| formula | space group | system | theory | remark | result | experiment |
|---|---|---|---|---|---|---|
| Cs4Ge(P2Se6)2 | Pca21 | on the r2SCAN+rVV10 structure | r2SCANh | - | calculated E_g 2.12 eV | Cs4Ge(P2Se6)2 (orthorhombic): band gap = 2.0 eV |
| K₃O₇ScSi₂ | P6₃/mmc | valence-band holes | HSE06 with spin–orbit coupling | - | (PF/τ)_max (300 K) 7.7 ×10¹⁰ W/(m K² s); (PF/τ)_max (600 K) 16 ×10¹⁰ W/(m K² s); (PF/τ)_max (900 K) 26 ×10¹⁰ W/(m K² s) | - |
| Tb4MgIr | F-43m | 193Ir Mössbauer spectrum | r²SCAN | - | Ir isomer shift relative to Ir metal 2.76 mm/s | - |
| Ca₀.₆Ta₀.₄O₁.₆/GaN gate stack | - | - | dielectric-dependent PBE0 | a learned potential made the glass | calculated E_g (insulator) 6.439 eV | - |